DFT results

formula, symmetry, case, method, frequency below which phonons contribute 50% of κ_L [1/cm], frequency below which phonons contribute 90% of κ_L [1/cm]
orthorhombic vanadium monosulfide, Cmcm, T/K = 600, r²SCAN, 96, 193
tetragonal barium hydride iodide, P4/nmm, T/K = 300, r2SCAN+rVV10, 49, 84
orthorhombic RbEuSiS4, P212121, T/K = 600, r2SCAN+rVV10, 29, 62
monoclinic CuMnO2, -, T/K = 300, r2SCAN+U, 63, 221
beta-manganese selenide, -, T/K = 300, r²SCAN, 35, 73
hexagonal Dy3CuGeS7, P63, T/K = 300, r²SCAN, 36, 76
orthorhombic distrontium silicide, -, T/K = 300, r²SCAN, 41, 118
rhombohedral Sr7Sn(BO3)6, R-3, T/K = 300, r²SCAN, 43, 174
rhombohedral Ba3ZnO4, R-3c, T/K = 300, r²SCAN, 44, 157
GeSiON2, P21, at 600 K, r²SCAN, 77, 174
monoclinic lanthanum(III) selenide, P21/m, T/K = 300, r2SCAN+rVV10, 45, 122
tetragonal Ca3Cu2O4Br2, I4/mmm, T/K = 300, r2SCAN+rVV10, 99, 312
triclinic LiMn(CO3)2, P-1, T/K = 300, r2SCAN+U, 110, 234
orthorhombic LaInS3, Pnma, T/K = 600, r²SCAN, 50, 141
orthorhombic CaTm2S4, Pnma, T/K = 300, r²SCAN, 42, 113
tetragonal MgInGaSe4, I-4, T/K = 300, r2SCAN+rVV10, 34, 76
tetragonal BaGd2PtO5, P4/mbm, T/K = 600, r²SCAN, 65, 386
rhombohedral Sc6TeO12, R-3, T/K = 600, r²SCAN, 77, 280
cubic manganese(II) fluoride, Pa-3, T/K = 300, r2SCAN+U, 84, 200
orthorhombic Tm(SeO3)Cl, Pnma, T/K = 600, r²SCAN, 45, 174
Cr2(PO4)(P2O7), C2/c, at 300 K, r2SCAN+U, 65, 186
Ba4Te3S, Pmmm, at 300 K, r2SCAN+rVV10, 46, 87
orthorhombic MgZnPdO4, Imma, T/K = 600, r²SCAN, 70, 217
orthorhombic rhodium vanadate, Cmcm, T/K = 300, r²SCAN, 72, 193